Computed values

[GGA-PBEsol] ordered Hf₀.₅Zr₀.₅S₂ [P2₁/m, #11]: conventional cell volume = 233.8 Å³, number of atoms in the cell = 12
[r2SCAN meta-GGA] FeRhAl2 [I4/mmm]: unit cell volume = 103.7 Å³, number of atoms in the cell = 8
[MACE-MPA-0 (machine-learned potential)] Zn₇Sn [Fm3̄m, #225]: conventional cell volume = 544.9 Å³, number of formula units Z = 4
[r2SCAN meta-GGA] Sr₄Al₂InPbBi₈ [Pmm2, #25]: conventional cell volume = 490.3 Å³, number of formula units Z = 1
[OFR2] FePdS₂ [P6̄m2, #187] (remark: doubtful): unit cell volume = 61.12 Å³, number of formula units Z = 1
[SOGGA] W₅Sn [Cmmm, #65]: volume of the unit cell (12 atoms) = 194.4 Å³, volume per atom = 16.20 Å³
[GGA-PBE] Mn₆ZnGaC₂ [Fm3̄m, #225]: unit-cell volume (40 atoms) = 451.6 Å³
[r²SCANh] InTi₈Si₁₅O₄₇F [P1, #1]: cell volume V (Z = 1) = 843.8 Å³
[r²SCAN+SOC] La6InAgZn4 [I4/mmm]: unit cell volume (24 atoms) = 658.8 Å³
[r2SCAN meta-GGA] Zr₂TaVN₂ [P4mm, #99]: unit cell volume = 81.62 Å³, number of atoms in the cell = 6, volume per atom = 13.60 Å³
[GGA-PBEsol] WPdSi [Cm]: cell volume = 342.9 Å³, number of formula units Z = 8
[r2SCAN meta-GGA] Y₃AlO [Pm3̄m, #221]: cell volume V = 105.1 Å³, number of atoms in the cell = 5
[HISS] RbCrSe₂ [R3m, #160]: unit cell volume (hexagonal axes) = 296.3 Å³, number of formula units Z = 3, volume per atom = 24.70 Å³
[MACE-MPA-0 (machine-learned potential)] CaPd₂GeP [Fmm2, #42]: cell volume V (20 atoms) = 360.8 Å³
[LAK] Ti₂Ag [I4/mmm, #139]: volume of the conventional unit cell = 108.4 Å³, number of formula units Z = 2
[vdW-DF3-opt2] Co₄NiPtGa₆ [I4/mmm, #139]: conventional cell volume = 294.6 Å³, number of atoms in the cell = 24
[r²SCAN+rVV10] MgIn₄Te₄ [P3̄m1, #164]: conventional cell volume (Z = 2) = 523.3 Å³, volume per atom = 29.07 Å³
[r²SCAN+rVV10] C6H8N2O4S [P21/m]: cell volume V (Z = 2) = 414.1 Å³, volume per atom = 9.860 Å³
[r2SCAN meta-GGA] Zn₂SiF₈ [C2/m, #12]: unit cell volume = 237.1 Å³, number of atoms in the cell = 22
[r2SCAN meta-GGA] AgNpO₄ [Cmmm, #65]: unit cell volume (Z = 2) = 175.2 Å³
[GGA-PBEsol] LuNbO₄ [P2/c, #13]: unit cell volume = 140.0 Å³, number of atoms in the cell = 12
[r²SCAN+rVV10] AgZn₂AlTe₄ [I4̄2m, #121]: unit cell volume = 466.6 Å³, number of atoms in the cell = 16
[GFN1-xTB (tight binding)] InGaAl₂P₃Sb [Cm, #8]: volume of the unit cell = 373.8 Å³, number of formula units Z = 2, volume per atom = 23.36 Å³
[HSE06 hybrid DFT] Hg2Zn5Te7 [I-4m2]: unit-cell volume = 860.4 Å³, number of atoms in the cell = 28, volume per atom = 30.73 Å³
[DFT-LDA] tetragonal HfH₂: unit cell volume = 49.73 Å³, number of formula units Z = 2, volume per atom = 8.289 Å³
[GGA-PBE] Ta₃Ti₅Si₈ [Pmm2, #25]: conventional cell volume (16 atoms) = 242.2 Å³
[GGA-PBEsol] Y2LuAu5 [Amm2]: cell volume = 338.2 Å³, number of atoms in the cell = 16
[vdW-DF3-opt1] Pt₂Pd₃Cu [P4/mmm, #123]: unit cell volume = 86.12 Å³, number of atoms in the cell = 6
[r²SCAN+SOC] WMo [Fd3̄m, #227]: volume of the conventional unit cell = 252.4 Å³, number of formula units Z = 8
[SevenNet-l3i5 (machine-learned potential)] Hf₂ZrSnO₈ [Cm, #8]: volume of the unit cell = 344.7 Å³, number of atoms in the cell = 24
[MACE-MPA-0 (machine-learned potential)] VCo₈ [I4/mmm, #139]: volume of the conventional unit cell (18 atoms) = 197.6 Å³
[r2SCAN meta-GGA] lithiated spinel LiTiO₂: unit cell volume (Z = 16) = 576.6 Å³